{"formula": "V6Ni16Si7", "sg": "Fm-3m", "xc": "r2SCAN", "remark": "metallic, and in good metals electrons carry most of the heat", "ratio of bulk to shear moduli (K/G)": 1.89, "longitudinal wave velocity [km/s]": 6.91, "shear sound velocity [km/s]": 3.84, "Debye sound velocity v_D [km/s]": 4.28, "Debye temperature (Θ_D) [K]": 565, "κ_ph,min [W/m-K]": 1.6}
{"formula": "Cr2CoP3", "sg": "Pm", "xc": "r2SCAN", "remark": "metallic, and in good metals electrons carry most of the heat", "ratio of bulk to shear moduli (K/G)": 1.12, "longitudinal wave velocity [km/s]": 6.94, "shear sound velocity [km/s]": 4.43, "Debye sound velocity v_D [km/s]": 4.87, "Debye temperature (Θ_D) [K]": 627, "κ_ph,min [W/m-K]": 1.6}
{"formula": "Sr6Se5S", "sg": "C2/m", "xc": "r2SCAN+rVV10", "ratio of bulk to shear moduli (K/G)": 1.51, "longitudinal wave velocity [km/s]": 4.52, "shear sound velocity [km/s]": 2.68, "Debye sound velocity v_D [km/s]": 2.97, "Debye temperature (Θ_D) [K]": 285, "κ_ph,min [W/m-K]": 0.57}
{"formula": "Mg8Au2Ga", "sg": "C2/m", "xc": "r2SCAN", "remark": "metallic, and in good metals electrons carry most of the heat", "ratio of bulk to shear moduli (K/G)": 2.05, "longitudinal wave velocity [km/s]": 4.27, "shear sound velocity [km/s]": 2.32, "Debye sound velocity v_D [km/s]": 2.59, "Debye temperature (Θ_D) [K]": 285, "κ_ph,min [W/m-K]": 0.68}